{"formula": "tetragonal AgAlSiSe4", "sg": "I-4", "case": "conduction electrons", "xc": "HSE06 with spin–orbit coupling", "highest power factor over relaxation time (with a coefficient of at least 100 microvolt per K, 300 K) [×10¹⁰ W/(m K² s)]": 2.4, "highest power factor over relaxation time (with a coefficient of at least 100 microvolt per K, 600 K) [×10¹⁰ W/(m K² s)]": 16}
{"formula": "orthorhombic strontium hexafluorozirconate (SrZrF6)", "sg": "Cmme", "case": "p-type conduction", "xc": "HSE06 with spin–orbit coupling", "highest power factor over relaxation time (300 K) [×10¹⁰ W/(m K² s)]": 14, "highest power factor over relaxation time (600 K) [×10¹⁰ W/(m K² s)]": 23, "highest power factor over relaxation time (900 K) [×10¹⁰ W/(m K² s)]": 25}
{"formula": "hexagonal CaCdSn", "sg": "P-62m", "case": "p-type conduction", "xc": "r2SCAN with spin–orbit coupling", "remark": "The undoped crystal's own electrons and holes change the coefficient by 10 μV/K or more up to 10²⁰ per cm³ at 300 K, up to 10²⁰ at 600 K and up to 10²⁰ at 900 K, and the second set's often at heavier doping and lower temperature too. Those values, of which some even have their sign reversed, hang on the overlap, and on giving electrons and holes the same relaxation time. r2SCAN can close a real gap. HSE06 gives these bands no gap", "highest power factor over relaxation time (300 K) [×10¹⁰ W/(m K² s)]": 2.3, "highest power factor over relaxation time (600 K) [×10¹⁰ W/(m K² s)]": 8.7, "highest power factor over relaxation time (900 K) [×10¹⁰ W/(m K² s)]": 16}
{"formula": "MgGa4O7", "sg": "C2/c", "case": "electrons", "xc": "r2SCAN with spin–orbit coupling", "highest power factor over relaxation time (300 K) [×10¹⁰ W/(m K² s)]": 2.4, "highest power factor over relaxation time (600 K) [×10¹⁰ W/(m K² s)]": 6.6, "highest power factor over relaxation time (900 K) [×10¹⁰ W/(m K² s)]": 12}
{"formula": "tetragonal NdZnSbO", "sg": "P4/nmm", "case": "conduction electrons", "xc": "hybrid DFT (HSE06)", "highest power factor over relaxation time (with a coefficient of at least 100 microvolt per K, 300 K) [×10¹⁰ W/(m K² s)]": 3.6, "highest power factor over relaxation time (with a coefficient of at least 100 microvolt per K, 600 K) [×10¹⁰ W/(m K² s)]": 12}
{"formula": "monoclinic BiP5", "sg": "P21/m", "case": "p-type conduction", "xc": "HSE06 with spin–orbit coupling", "highest power factor over relaxation time (300 K) [×10¹⁰ W/(m K² s)]": 4.0, "highest power factor over relaxation time (600 K) [×10¹⁰ W/(m K² s)]": 11, "highest power factor over relaxation time (900 K) [×10¹⁰ W/(m K² s)]": 17}
{"formula": "wurtzite zinc telluride", "case": "p-type conduction", "xc": "HSE06 with spin–orbit coupling", "highest power factor over relaxation time (with a coefficient of at least 100 microvolt per K, 300 K) [×10¹⁰ W/(m K² s)]": 4.6}
{"formula": "PdB2O4", "sg": "I-42d", "case": "holes", "xc": "HSE06 with spin–orbit coupling", "highest power factor over relaxation time (300 K) [×10¹⁰ W/(m K² s)]": 8.4, "highest power factor over relaxation time (600 K) [×10¹⁰ W/(m K² s)]": 10, "highest power factor over relaxation time (900 K) [×10¹⁰ W/(m K² s)]": 10}
{"formula": "tetragonal calcium carbide (CaC2)", "sg": "I4/mmm", "case": "conduction electrons", "xc": "r2SCAN with spin–orbit coupling", "highest power factor over relaxation time (300 K) [×10¹⁰ W/(m K² s)]": 7.4, "highest power factor over relaxation time (600 K) [×10¹⁰ W/(m K² s)]": 21, "highest power factor over relaxation time (900 K) [×10¹⁰ W/(m K² s)]": 37}
{"formula": "orthorhombic lead antimonate (Pb2Sb2O7)", "sg": "Ima2", "case": "conduction electrons", "xc": "HSE06 with spin–orbit coupling", "highest power factor over relaxation time (300 K) [×10¹⁰ W/(m K² s)]": 6.6, "highest power factor over relaxation time (600 K) [×10¹⁰ W/(m K² s)]": 18, "highest power factor over relaxation time (900 K) [×10¹⁰ W/(m K² s)]": 28}
{"formula": "monoclinic sodium orthoantimonate (Na3SbO4)", "sg": "P2/c", "case": "conduction electrons", "xc": "HSE06 with spin–orbit coupling", "highest power factor over relaxation time (300 K) [×10¹⁰ W/(m K² s)]": 2.6, "highest power factor over relaxation time (600 K) [×10¹⁰ W/(m K² s)]": 7.2, "highest power factor over relaxation time (900 K) [×10¹⁰ W/(m K² s)]": 13}
{"formula": "orthorhombic barium zinc oxysulfide (BaZnOS)", "sg": "Cmcm", "case": "conduction electrons", "xc": "r2SCAN with spin–orbit coupling", "highest power factor over relaxation time (with a coefficient of at least 100 microvolt per K, 600 K) [×10¹⁰ W/(m K² s)]": 11, "highest power factor over relaxation time (with a coefficient of at least 100 microvolt per K, 900 K) [×10¹⁰ W/(m K² s)]": 24}
{"formula": "Ba3Lu4O9", "sg": "R32", "case": "electrons", "xc": "HSE06 with spin–orbit coupling", "highest power factor over relaxation time (300 K) [×10¹⁰ W/(m K² s)]": 10, "highest power factor over relaxation time (600 K) [×10¹⁰ W/(m K² s)]": 16, "highest power factor over relaxation time (900 K) [×10¹⁰ W/(m K² s)]": 18}
{"formula": "cubic gold(I) sulfide (Au2S)", "sg": "Pn-3m", "case": "p-type conduction", "xc": "HSE06 with spin–orbit coupling", "highest power factor over relaxation time (with a coefficient of at least 100 microvolt per K, 600 K) [×10¹⁰ W/(m K² s)]": 9.0}
{"formula": "hexagonal sodium antimonide", "sg": "P63/mmc", "case": "conduction electrons", "xc": "r2SCAN with spin–orbit coupling", "highest power factor over relaxation time (300 K) [×10¹⁰ W/(m K² s)]": 1.4, "highest power factor over relaxation time (600 K) [×10¹⁰ W/(m K² s)]": 3.7, "highest power factor over relaxation time (900 K) [×10¹⁰ W/(m K² s)]": 11}
{"formula": "monoclinic Sr2(O2)F2", "sg": "C2/m", "case": "p-type conduction", "xc": "r2SCAN with spin–orbit coupling", "highest power factor over relaxation time (300 K) [×10¹⁰ W/(m K² s)]": 7.9, "highest power factor over relaxation time (600 K) [×10¹⁰ W/(m K² s)]": 14, "highest power factor over relaxation time (900 K) [×10¹⁰ W/(m K² s)]": 19}
{"formula": "Zn5Al2S8", "sg": "I-4m2", "case": "holes", "xc": "HSE06 with spin–orbit coupling", "highest power factor over relaxation time (300 K) [×10¹⁰ W/(m K² s)]": 20, "highest power factor over relaxation time (600 K) [×10¹⁰ W/(m K² s)]": 39, "highest power factor over relaxation time (900 K) [×10¹⁰ W/(m K² s)]": 48}
{"formula": "monoclinic rubidium lanthanum tungstate (RbLaW2O8)", "sg": "C2/m", "case": "conduction electrons", "xc": "r2SCAN with spin–orbit coupling", "remark": "The electrons are so heavy that they may hop rather than move in bands, which the calculation assumes", "highest power factor over relaxation time (300 K) [×10¹⁰ W/(m K² s)]": 3.5, "highest power factor over relaxation time (600 K) [×10¹⁰ W/(m K² s)]": 2.9, "highest power factor over relaxation time (900 K) [×10¹⁰ W/(m K² s)]": 3.1}
{"formula": "orthorhombic K2CdPb", "sg": "Cmcm", "case": "conduction electrons", "xc": "HSE06 with spin–orbit coupling", "highest power factor over relaxation time (with a coefficient of at least 100 microvolt per K, 300 K) [×10¹⁰ W/(m K² s)]": 6.6}
{"formula": "InP4N7", "sg": "Pmn21", "case": "holes", "xc": "r2SCAN with spin–orbit coupling", "highest power factor over relaxation time (300 K) [×10¹⁰ W/(m K² s)]": 13, "highest power factor over relaxation time (600 K) [×10¹⁰ W/(m K² s)]": 27, "highest power factor over relaxation time (900 K) [×10¹⁰ W/(m K² s)]": 34}
{"formula": "rhombohedral BiInS2", "sg": "R-3m", "case": "conduction electrons", "xc": "HSE06 with spin–orbit coupling", "highest power factor over relaxation time (600 K) [×10¹⁰ W/(m K² s)]": 0.29, "highest power factor over relaxation time (900 K) [×10¹⁰ W/(m K² s)]": 0.72}
{"formula": "TlBiTe2", "sg": "R-3m", "case": "holes", "xc": "HSE06 with spin–orbit coupling", "highest power factor over relaxation time (300 K) [×10¹⁰ W/(m K² s)]": 13, "highest power factor over relaxation time (600 K) [×10¹⁰ W/(m K² s)]": 45, "highest power factor over relaxation time (900 K) [×10¹⁰ W/(m K² s)]": 87}
{"formula": "orthorhombic DyAsS", "sg": "Pnma", "case": "conduction electrons", "xc": "hybrid DFT (HSE06)", "highest power factor over relaxation time (with a coefficient of at least 100 microvolt per K, 300 K) [×10¹⁰ W/(m K² s)]": 26, "highest power factor over relaxation time (with a coefficient of at least 100 microvolt per K, 900 K) [×10¹⁰ W/(m K² s)]": 82}
{"formula": "langasite-type La3Ga5ZrO14", "case": "p-type conduction", "xc": "r2SCAN with spin–orbit coupling", "highest power factor over relaxation time (300 K) [×10¹⁰ W/(m K² s)]": 14, "highest power factor over relaxation time (600 K) [×10¹⁰ W/(m K² s)]": 15, "highest power factor over relaxation time (900 K) [×10¹⁰ W/(m K² s)]": 14}
{"formula": "cubic CdZn3Te4", "sg": "P-43m", "case": "conduction electrons", "xc": "HSE06 with spin–orbit coupling", "highest power factor over relaxation time (with a coefficient of at least 100 microvolt per K, 600 K) [×10¹⁰ W/(m K² s)]": 3.6}
{"formula": "La3SbO7", "sg": "Cmcm", "case": "holes", "xc": "r2SCAN with spin–orbit coupling", "highest power factor over relaxation time (300 K) [×10¹⁰ W/(m K² s)]": 7.7, "highest power factor over relaxation time (600 K) [×10¹⁰ W/(m K² s)]": 16, "highest power factor over relaxation time (900 K) [×10¹⁰ W/(m K² s)]": 18}
{"formula": "rhombohedral CdInPSe", "sg": "R3m", "case": "p-type conduction", "xc": "HSE06 with spin–orbit coupling", "highest power factor over relaxation time (300 K) [×10¹⁰ W/(m K² s)]": 10, "highest power factor over relaxation time (600 K) [×10¹⁰ W/(m K² s)]": 33, "highest power factor over relaxation time (900 K) [×10¹⁰ W/(m K² s)]": 61}
{"formula": "tetragonal SrGa2Te4", "sg": "I422", "case": "p-type conduction", "xc": "HSE06 with spin–orbit coupling", "highest power factor over relaxation time (with a coefficient of at least 100 microvolt per K, 300 K) [×10¹⁰ W/(m K² s)]": 4.3, "highest power factor over relaxation time (with a coefficient of at least 100 microvolt per K, 600 K) [×10¹⁰ W/(m K² s)]": 14}
{"formula": "CaAl2SiO6", "sg": "Cc", "case": "holes", "xc": "HSE06 with spin–orbit coupling", "remark": "The holes are so heavy that they may hop rather than move in bands, which the calculation assumes", "highest power factor over relaxation time (300 K) [×10¹⁰ W/(m K² s)]": 9.3, "highest power factor over relaxation time (600 K) [×10¹⁰ W/(m K² s)]": 11, "highest power factor over relaxation time (900 K) [×10¹⁰ W/(m K² s)]": 11}
{"formula": "orthorhombic Sr2MgAsP", "sg": "Cmc21", "case": "conduction electrons", "xc": "r2SCAN with spin–orbit coupling", "highest power factor over relaxation time (300 K) [×10¹⁰ W/(m K² s)]": 6.0, "highest power factor over relaxation time (600 K) [×10¹⁰ W/(m K² s)]": 19, "highest power factor over relaxation time (900 K) [×10¹⁰ W/(m K² s)]": 35}
{"formula": "hexagonal CsMo3S3", "sg": "P63/m", "case": "p-type conduction", "xc": "r2SCAN with spin–orbit coupling", "remark": "The undoped crystal's own electrons and holes change the coefficient by 10 μV/K or more up to 10²⁰ per cm³ at 300 K, up to 10²⁰ at 600 K and up to 10²⁰ at 900 K, and the second set's often at heavier doping and lower temperature too. Those values, of which some even have their sign reversed, hang on the gap, and on giving electrons and holes the same relaxation time. r2SCAN usually makes a gap too narrow. HSE06 gives these bands a gap of 0.02 eV", "highest power factor over relaxation time (600 K) [×10¹⁰ W/(m K² s)]": 1.2, "highest power factor over relaxation time (900 K) [×10¹⁰ W/(m K² s)]": 0.26}